Calculated properties

Calculations on Ba2MgGa2P4 (C2/m) with r²SCAN yield an electron mass (along b) of 0.24 m_e, an electron mass (at 15° from a) of 0.55 m_e and an electron mass (at 15° from the normal to the ab plane) of 2.0 m_e.
With GGA-PBEsol, we obtain for KAgAcScSe4 (P2/m, #10) a mean electron effective mass of 0.52 electron masses.
Calculations on Mg2Ta2O7 (Fd-3m, #227) with r²SCAN yield a shear modulus (Hill average) of 95.79 GPa, a Young's modulus (Hill average) of 237.7 GPa, an elastic constant C11 of 293.1 GPa, an elastic constant C12 of 82.59 GPa and an elastic constant C44 of 89.96 GPa.
Calculations on CsAg2MnCl6 (P-1) with r2SCAN+U+rVV10 yield a computed band gap of 0.00 eV.
With r2SCAN+rVV10, we obtain for a film of TmAu(110) (Pm-3m) on CuBr(110) (F-43m) a shortest distance across of 2.47 Å and an interface dipole of -0.941 eV.
With r²SCAN, we obtain for Ag2CdHfSSe3 (Amm2, #38) a hole mass (harmonic mean over directions) of 0.512 m_e.
With r²SCAN, we obtain for Ti8SnSi7 (P-1, #2) a volume of 15.4 Å³ per atom.
Calculations on CdZn2Se3 (P3m1, #156) with r²SCAN yield a volume of 24.7 Å³ per atom.